La2TiPt4Ge3 in P-4m2, No. 115; r²SCAN; magnitude of the Ti spin magnetic moment with spin-orbit coupling: 0.32 μB
Bi2Si3O9 in P63/m, No. 176; perturbation theory (r2SCAN); high-frequency dielectric constant used as input to AMSET: 3.4
BSiPN4 in R3; DD-RSH-CAM; computed band gap: 7.2 eV
SrCaAuSb in F-43m, No. 216; r²SCAN; hole effective mass m_h* harmonically averaged over directions: 0.122 m₀
LiNiO2 in C2/m; r2SCAN+U; volume: 8 Å³ per atom
brownmillerite-type Ca2Al2O5; r²SCAN; vibrational frequency with the highest IR intensity: 460 cm⁻¹; integrated IR intensity (strongest peak): 900 km/mol; total IR intensity: 6466 km/mol; highest LO frequency of the IR-active modes: 900 cm⁻¹
RbInSnBr6 in P312; r2SCAN+rVV10; formation energy relative to the convex hull: 53 meV per atom; E_coh: 2.90 eV atom⁻¹; volumetric mass density: 3.95 g/cm3; heat of formation with spin-orbit effects included: -1.137 eV atom⁻¹
ZrTiCSb in P-6m2, 121Sb Mössbauer spectrum; r²SCAN; ⟨δ⟩ relative to InSb: 0.08 mm/s
Zn2Ga2Sn in I4/mmm, No. 139; r²SCAN; colour parameter L*: 93; a*: 0.00; CIELAB b*: 1; CIE 1976 a,b chroma: 1
Sb(0001) on ZrN(001) (rock salt structure); r2SCAN+rVV10; W_sep: 1.10 J/m^2; work of adhesion W_ad (at most 2γ_metal): 0.60 J/m^2; equilibrium contact angle: 0 deg; separation between the metal and substrate slabs: 2.91 Å
CoSi(BO3)2 in R-3, No. 148; r2SCAN+U; effective density of states in the valence band at 300 K: 1.1e+21 cm⁻³; energy separation to the next valence band of the same spin: 0.00 eV; E_VBM − E_VBM(opposite spin): 0.18 eV
Ba14Au6N3 in P3m1, No. 156; r²SCAN; ρλ along the worst axis: 81.8 ×10⁻¹⁶ Ω m²
Mo3Fe2C in P4132, No. 213, (211) slab; r²SCAN; surface energy σ: 2.7 J/m^2
Ni3Zn in I4/mmm, No. 139; GGA-PBEsol; shear sound speed (polycrystalline): 2.915 km s⁻¹; Debye temperature from elastic constants: 438.8 K
Fe2As in P4/nmm, No. 129; GGA-PBEsol; polycrystalline shear modulus G: 45.6 GPa; Young's modulus of a randomly oriented polycrystal: 126 GPa; ν (polycrystalline): 0.378; elastic stiffness c11: 228 GPa; elastic stiffness c12: 110 GPa; elastic stiffness c13: 146 GPa
Ba3SrRu2O9 in P-3m1, No. 164; r²SCAN; Pugh ratio (K/G): 1.73; speed of longitudinal sound waves: 5.48 km s⁻¹; transverse speed of sound: 3.13 km s⁻¹; mean sound speed: 3.48 km s⁻¹; Θ_D: 422 K; amorphous limit of the lattice thermal conductivity: 1.1 W m⁻¹ K⁻¹